Computed values

According to r²SCAN with HSE06 band edges, RuO2 on AlGaN2(000-1) (remark: this method failed its lab check) has an n-SBH of 3.75 eV and a p-SBH of 0.43 eV. According to r²SCAN with HSE06 band edges, Rh on In2AsP(110) (remark: this method failed a lab check: a barrier's change between two contacts on one III–V crystal; this method failed a lab check: a barrier's change between two nitrides or other such compounds on Si or Ge) has an n-SBH of 0.04 eV and a p-SBH of 0.71 eV. At the r²SCAN with HSE06 band edges level, the ZnO(0001)/Rh₃Te₂ interface (remark: this method failed its lab check) shows an n-SBH of -0.63 eV and a p-SBH of 3.13 eV. At the r²SCAN+rVV10 with HSE06 band edges level, scheelite-type PbWO₄(001) with a Cu(001) overlayer shows an n-SBH of 1.48 eV. At the r²SCAN+rVV10 with HSE06 band edges level, the ThN(110)/BaB₂O₄(112̄0) interface (remark: this method failed a lab check: a barrier's change between two metals on one substrate) shows an n-SBH of 1.13 eV and a p-SBH of 5.60 eV. According to r²SCAN with HSE06 band edges, the 4H-SiC(0001̄)/PtSn₂ interface (remark: this method failed its lab check) has an n-SBH of 1.30 eV and a p-SBH of 1.83 eV. At the r²SCAN+rVV10 with HSE06 band edges level, Fm-3m Ag(111) on Pnma SrH2(001) (remark: this method failed a lab check: a barrier's change between two metals on one substrate) shows an n-SBH of 1.29 eV and a p-SBH of 2.92 eV. At the r²SCAN+rVV10 with HSE06 band edges level, P-3m1 Ag2F(10-10) on I-42d CaGeN2(101) (remark: this method failed a lab check: a barrier's change between two metals on one substrate) shows an n-SBH of 3.38 eV and a p-SBH of 0.63 eV. At the r²SCAN+rVV10 with HSE06 band edges level, Fm-3m TiN(100) on R-3m B6P(10-11) (remark: this method failed a lab check: a barrier's change between two metals on one substrate) shows an n-SBH of 1.94 eV and a p-SBH of 1.26 eV. According to r²SCAN+rVV10 with HSE06 band edges, the Co₂FeAl(111)/Ag₂BaGeS₄(100) interface (remark: this method failed a lab check: a barrier's change between two metals on one substrate) has an n-SBH of 1.04 eV and a p-SBH of 0.59 eV. At the r²SCAN+rVV10 with HSE06 band edges level, monolayer PtS₂ supported on Co(0001) (remark: this method failed a lab check: a barrier's change between two contacts, against spectra) shows an n-SBH of 1.201 eV and a p-SBH of 1.449 eV. At the r²SCAN+rVV10 with HSE06 band edges level, the Ni₃Se₂(101̄1)/cubic C(111) interface (remark: this method failed a lab check: a barrier's change between two metals on one substrate) shows an n-SBH of 4.06 eV and a p-SBH of 1.25 eV.